Computed values

formula, symmetry, functional, result
CaSn3F12, P-1, r2SCAN, volume of the unit cell 526.7 Å³; number of formula units Z 2; volume per atom 16.46 Å³
Bi2P2Te4IBr3, Cm, LDA, volume of the unit cell 729.0 Å³; number of atoms in the cell 24; volume per atom 30.37 Å³
RhSi, P21/c, BLYP, volume of the unit cell (8 atoms) 115.6 Å³
Ag2Sb, Fm-3m, MACE-MPA-0 (machine-learned potential), volume of the unit cell (Z = 4) 286.0 Å³
Y3Sc2In2N7, R-3m, r2SCAN+D3(BJ)-ATM, volume of the unit cell (hexagonal axes) 546.8 Å³; number of formula units Z 3
La3YSi8, P-4m2, r2SCAN, volume of the unit cell (Z = 1) 254.8 Å³; volume per atom 21.23 Å³
Sr8Pd3Pt2, Cmmm, r2SCAN, volume of the unit cell (26 atoms) 807.3 Å³
NbSe2I2, C2/m, r2SCAN+rVV10, volume of the unit cell 605.4 Å³; number of atoms in the cell 20
PtNiSi, P63/mmc, revPBE, volume of the unit cell (6 atoms) 78.21 Å³; volume per atom 13.03 Å³
PbCdSe2, R-3m, r2SCAN, "volume of the unit cell (hexagonal axes, Z = 3) 313.2 Å³"
BaO2, Pnma, r2SCAN, volume of the unit cell (12 atoms) 199.9 Å³
Nb2AlC MAX phase, P63/mmc, r2SCAN, volume of the unit cell (8 atoms) 116.4 Å³